luzonite-type InGa3N4 | PET-MAD-S 1.6 (machine-learned potential) | unit cell volume 98.81 Å³ | number of formula units Z 1
rhombohedral Cd2Hg3S3Se2 (space group R3m) | PET-OMAD-S (machine-learned potential) | unit cell volume (hexagonal axes) 792.5 Å³ | number of formula units Z 3 | volume per atom 26.42 Å³
Rb3BAs2 (space group C2/c) | r2SCAN+rVV10 | unit cell volume 813.4 Å³ | number of atoms in the cell 24
ilmenite-type CdTiO3 | r2SCAN | unit cell volume (hexagonal axes) 354.6 Å³ | number of formula units Z 6 | volume per atom 11.82 Å³
orthorhombic LaCoGe2Si (space group Fmm2) | r2SCAN | unit cell volume (20 atoms) 359.3 Å³ | volume per atom 17.97 Å³
Sn4GeTe5 (space group I4) | PET-OMAD-S (machine-learned potential) | unit cell volume 600.3 Å³ | number of atoms in the cell 20
monoclinic Ni2PdSe6 (space group C2/m) | r2SCAN+rVV10 | unit cell volume 336.2 Å³ | number of formula units Z 2 | volume per atom 18.68 Å³
hexagonal MoRhP (space group P-62m) | r2SCAN | unit cell volume (Z = 3) 122.4 Å³
hexagonal InFeO3 | HSE12s (remark: not the ground state) | unit cell volume (10 atoms) 116.5 Å³
CsGaSe2 (space group C2/c) | PBEsol | unit cell volume (Z = 4) 532.4 Å³
zinc-blende HgSe | PBE | unit cell volume (8 atoms) 245.8 Å³
orthorhombic CdZnO2 (space group Pmn21) | PBEsol+D3(BJ) (remark: doubtful: it relaxed to a cell whose proportions differ from the given one's by over 8%) | unit cell volume 105.0 Å³ | number of formula units Z 2
PtAs2 (space group I4/mmm) | PBE+D3(BJ) | unit cell volume 104.4 Å³ | number of atoms in the cell 6
coloradoite (HgTe) | PBEsol | unit cell volume 284.9 Å³ | number of atoms in the cell 8 | volume per atom 35.61 Å³
tetragonal VNb2Mn3 (space group P4/mmm) | PBEsol | unit cell volume 78.50 Å³ | number of atoms in the cell 6
Sb2AsS2 (space group C2/m) | HSE06+D3 | unit cell volume 481.0 Å³ | number of atoms in the cell 20 | volume per atom 24.05 Å³